First-principles data

r²SCAN predicts that Ca3Hg2In (space group P4/mmm) has a ρλ product along the least favorable axis of 16.8 ×10⁻¹⁶ Ω m².
r²SCAN predicts that Al3LuNi2 (space group P6/mmm) has a ρλ product along the least favorable axis of 19.0 ×10⁻¹⁶ Ω m².
r²SCAN predicts that InIrMg4 (space group C2/c) has a ρλ product along the least favorable axis of 27.1 ×10⁻¹⁶ Ω m².
r²SCAN gives GePd8Ti2 (space group Immm) a ρλ product along the least favorable axis of 60.6 ×10⁻¹⁶ Ω m².